With r2SCAN, we obtain for AlZnTi4N2 (#187) an avg. Bader vol. (Ti) of 10.1 Å3, an avg. Bader vol. (Zn) of 20.4 Å3, an avg. Bader vol. (Al) of 20.9 Å3 and an avg. Bader vol. (N) of 11.2 Å3.
With r2SCAN, we obtain for CuPd3Sr2Ge4 (#115) a distance between the nearest copper and germanium atoms of 2.51 Å, a distance between the nearest palladium and germanium atoms of 2.51 Å and a distance between the nearest strontium and palladium atoms of 3.34 Å.